crystal  space group  theory  result
O5RbTl3  Pnma  r²SCAN  volume of the unit cell (36 atoms) 607.0 Å³
CdMg3S3Se  R3m  r²SCAN  unit-cell volume (hexagonal axes) 581.3 Å³; number of formula units Z 3
AsNiP  P213  r²SCAN  cell volume V 175.2 Å³; number of atoms in the cell 12
LaAu2GaGe  P4/nmm  r²SCAN  cell volume V (Z = 2) 208.2 Å³; volume per atom 20.82 Å³
O6SnSr2Zr  P4/mbm  r²SCAN  unit cell volume 271.7 Å³; number of atoms in the cell 20; volume per atom 13.58 Å³
GeO4Si  F-43m  PBEsol  conventional cell volume 453.6 Å³; number of formula units Z 4
antifluorite Mg2Ge  Fm-3m  MACE-MPA-0 (machine-learned potential)  volume of the conventional unit cell 260.5 Å³; number of formula units Z 4; volume per atom 21.71 Å³
AuMg2Ni  Fm-3m  HSE06  cell volume V 251.8 Å³; number of atoms in the cell 16
AlB3P4  Imm2  PBE+D3(BJ)  cell volume (16 atoms) 268.7 Å³
GaMg2RuSr  P4/mmm  r²SCAN  unit cell volume 120.8 Å³; number of formula units Z 1
Ca2LuO6Sb  C2/m  r²SCAN  unit cell volume (20 atoms) 259.2 Å³; volume per atom 12.96 Å³
Hg2PbSSe2  P-3m1  PBEsol  cell volume V (6 atoms) 141.6 Å³
Fe3Si2W  P4/mmm  PET-OMat-S (machine-learned potential)  conventional cell volume (Z = 1) 68.10 Å³
Al6As3GaSb4  R3m  PET-OMAD-S (machine-learned potential)  unit-cell volume (hexagonal axes) 1104 Å³; number of atoms in the cell 42; volume per atom 26.28 Å³
C2GeInMo4  P-6m2  PBEsol  conventional cell volume (Z = 1) 109.6 Å³
MnNb2N3  P-62m  r²SCAN  volume of the unit cell (6 atoms) 63.48 Å³
Cd2OSe  P-4m2  LAK  cell volume (Z = 1) 91.50 Å³
CrF3  Fddd  r²SCAN+U  cell volume V 780.2 Å³; number of atoms in the cell 64; volume per atom 12.19 Å³
Ti6InSi  P-6m2  MS2  unit cell volume (8 atoms) 132.9 Å³; volume per atom 16.62 Å³
CaClNSr  R3m  r²SCAN  conventional cell volume (hexagonal axes) 250.9 Å³; number of formula units Z 3; volume per atom 20.91 Å³
Cd3MgZn2Se5Te  Cm  r²SCAN  volume of the conventional unit cell (24 atoms) 655.1 Å³
SiTe4Zr  Cmc21  r²SCAN+rVV10  volume of the conventional unit cell 703.2 Å³; number of atoms in the cell 24; volume per atom 29.30 Å³
Sc4CNS2  P2/m  PBEsol  cell volume V 114.2 Å³; number of formula units Z 1; volume per atom 14.28 Å³
CuMg6S7  R-3m  MACE-MPA-0 (machine-learned potential)  conventional cell volume (hexagonal axes) 735.4 Å³; number of atoms in the cell 42; volume per atom 17.51 Å³
RbAgS2  P4/mbm  r²SCAN+rVV10  unit cell volume (8 atoms) 208.0 Å³
CdCu2SeSnTe3  Cm  MACE-MPA-0 (machine-learned potential)  volume of the conventional unit cell 475.6 Å³; number of formula units Z 2
Hf3Ni2Si4  C2/m  SevenNet-l3i5 (machine-learned potential)  cell volume 273.7 Å³; number of atoms in the cell 18; volume per atom 15.20 Å³
CuNiTe  P4/nmm  r²SCAN  volume of the unit cell 95.68 Å³; number of formula units Z 2
Rh2NiGe  Fm-3m  r²SCAN  unit-cell volume (Z = 4) 207.2 Å³
HfZrTi2Si4  Pm  PBEsol  volume of the conventional unit cell 126.1 Å³; number of formula units Z 1
ZrTiCo2  P42/mmc  PET-OMat-S (machine-learned potential)  unit-cell volume 236.2 Å³; number of formula units Z 4; volume per atom 14.76 Å³
HfN3TiZr  P-3m1  HSEsol  volume of the unit cell 128.9 Å³; number of formula units Z 2